Within r²SCAN, ZnTe (F-43m) is found to have a cell volume of 228.4 Å³, a number of formula units Z of 4 and a volume per atom of 28.55 Å³.
trigonal lanthanum iron iridium oxide (LaFeIrO$_{6}$) (P312, no. 149) was studied in r²SCAN+U, where its cell volume equals 120.4 Å³ and its number of formula units Z equals 1.
Within PET-OMat-S (machine-learned potential), BeAg2PbSe4 (I-4) is found to have a cell volume of 414.1 Å³ and a number of atoms in the cell of 16.
Na4NiPtO4 (Pmmm) was studied in r²SCAN, where its cell volume equals 128.4 Å³ and its number of formula units Z equals 1.
Within GGA-PBE, tetragonal K$_{2}$BrI (P4/mmm, no. 123) is found to have a cell volume of 148.1 Å³ and a number of formula units Z of 1.
MoC (P63/mmc) was studied in LAK, where its cell volume (Z = 2) equals 42.91 Å³.
RbLi3TiO4 (I4/m) was studied in r²SCAN, where its cell volume (Z = 8) equals 887.0 Å³ and its volume per atom equals 12.32 Å³.
Within r²SCAN+rVV10, monoclinic manganese iron sulfide (Mn$_{5}$Fe$_{2}$S$_{8}$) (C2, no. 5) is found to have a cell volume (30 atoms) of 621.3 Å³.
Within rev-vdW-DF2, orthorhombic tantalum sulfide (TaS$_{2}$) (Fmm2, no. 42) is found to have a cell volume of 232.6 Å³, a number of atoms in the cell of 12 and a volume per atom of 19.38 Å³.
rhombohedral intermetallic Ti$_{3}$Ag$_{3}$Pd$_{2}$ (R$\bar{3}$m, no. 166) was studied in SevenNet-l3i5 (machine-learned potential), where its cell volume (hexagonal axes, Z = 3) equals 404.1 Å³.
Within GGA-PBEsol, hexagonal intermetallic Nb$_{2}$IrCo$_{3}$ (P6$_{3}$/mmc, no. 194) is found to have a cell volume (Z = 2) of 156.8 Å³.
Within GGA-PBEsol, tetragonal AgCuMgSiTe$_{4}$ (I$\bar{4}$, no. 82) is found to have a cell volume of 459.5 Å³, a number of atoms in the cell of 16 and a volume per atom of 28.72 Å³.
hexagonal hafnium titanium boride (HfTi$_{2}$B$_{6}$) (P6/mmm, no. 191) was studied in GGA-PBEsol, where its cell volume (Z = 1) equals 79.85 Å³ and its volume per atom equals 8.872 Å³.
Within MACE-MPA-0 (machine-learned potential), cubic intermetallic RbKNaBi (F$\bar{4}$3m, no. 216) is found to have a cell volume (16 atoms) of 591.2 Å³ and a volume per atom of 36.95 Å³.
Within GGA-PBE, tetragonal platinum silicide (Pt$_{2}$Si) (I4/mmm, no. 139) is found to have a cell volume (Z = 2) of 94.80 Å³.
rhombohedral magnesium tantalum nitride (MgTaN$_{2}$) (R$\bar{3}$m, no. 166) was studied in r²SCAN, where its cell volume (hexagonal axes, 12 atoms) equals 124.8 Å³ and its volume per atom equals 10.40 Å³.
Within GGA-PBEsol, orthorhombic intermetallic CrFeRh$_{2}$ (Pmmm, no. 47) (remark: doubtful) is found to have a cell volume of 49.92 Å³, a number of formula units Z of 1 and a volume per atom of 12.48 Å³.
Sc3VO6 (R-3) was studied in r²SCAN+U+rVV10, where its cell volume (hexagonal axes) equals 685.2 Å³, its number of atoms in the cell equals 60 and its volume per atom equals 11.42 Å³.
Within r²SCAN, rhombohedral sodium lithium bismuth iodide (NaLi$_{2}$BiI$_{6}$) (R3, no. 146) is found to have a cell volume (hexagonal axes, Z = 3) of 1083 Å³.
monoclinic nickel manganese oxide (Ni$_{2}$Mn$_{3}$O$_{8}$) (C2/m, no. 12) was studied in r²SCAN+U+rVV10, where its cell volume equals 255.8 Å³ and its number of formula units Z equals 2.
Within r²SCAN, monoclinic intermetallic Ag$_{2}$CuAl (C2/m, no. 12) is found to have a cell volume of 121.3 Å³ and a number of atoms in the cell of 8.
hexagonal copper zinc germanide (CuZn$_{2}$Ge) (P6$_{3}$/mmc, no. 194) was studied in HSE, where its cell volume equals 124.6 Å³, its number of atoms in the cell equals 8 and its volume per atom equals 15.58 Å³.
Within r²SCAN, rhombohedral intermetallic Lu$_{2}$RuNi$_{3}$ (R$\bar{3}$m, no. 166) is found to have a cell volume (hexagonal axes) of 269.9 Å³, a number of formula units Z of 3 and a volume per atom of 15.00 Å³.
monoclinic C$_{14}$H$_{24}$Pb$_{2}$ (C2/m, no. 12) was studied in rVV10, where its cell volume (Z = 2) equals 873.9 Å³ and its volume per atom equals 10.92 Å³.
orthorhombic barium lead titanium oxide (BaPbTi$_{2}$O$_{6}$) (Pmm2, no. 25) was studied in PET-OMat-S (machine-learned potential) (remark: doubtful: it relaxed to a cell whose proportions differ from the given one's by over 8%), where its cell volume equals 143.4 Å³ and its number of formula units Z equals 1.
hexagonal intermetallic LuY (P$\bar{6}$m2, no. 187) was studied in GGA-PBE, where its cell volume (Z = 1) equals 62.00 Å³.
Within SevenNet-0 (machine-learned potential), rock-salt CaSe (Fm$\bar{3}$m, no. 225) is found to have a cell volume of 212.1 Å³, a number of formula units Z of 4 and a volume per atom of 26.51 Å³.
zinc selenide (ZnSe) was studied in GGA-PBE, where its cell volume (8 atoms) equals 190.4 Å³.
Within rVV10, hexagonal SbB$_{5}$N$_{6}$ (P$\bar{6}$m2, no. 187) is found to have a cell volume of 146.9 Å³ and a number of atoms in the cell of 12.
Within revPBE, corundum-type In$_{2}$O$_{3}$ is found to have a cell volume (hexagonal axes) of 412.3 Å³ and a number of formula units Z of 6.
Within PET-OMAD-S (machine-learned potential), orthorhombic intermetallic Hf$_{3}$Ti$_{3}$AlIn (Pmm2, no. 25) is found to have a cell volume (8 atoms) of 150.8 Å³.
Co4Zn5Ge3 (P4mm) was studied in GGA-PBEsol, where its cell volume equals 161.6 Å³ and its number of atoms in the cell equals 12.